Computed values

a-Zn₁₈.₅Ge₁₁.₁W₇.₄O₆₃ by r2SCAN+rVV10 (remark: a learned potential made the glass) → harmonic specific heat at 500 K 0.500 kJ/(kg K), harmonic specific heat at 600 K 0.518 kJ/(kg K)
BaGe4O9 in P321, interstitial Ge by HSE06 (remark: further charges may be stable; The perfect crystal gains by a distortion that a defect or a carrier set off in another calculation, so it is probably unstable at 0 K, and these numbers are for the undistorted form) → (2+/4+) level relative to the valence band maximum 2.23 eV, (2+/4+) level's depth below the conduction band minimum 3.03 eV, (0/2+) level relative to the valence band maximum 4.16 eV, (0/2+) level's depth below the conduction band minimum 1.09 eV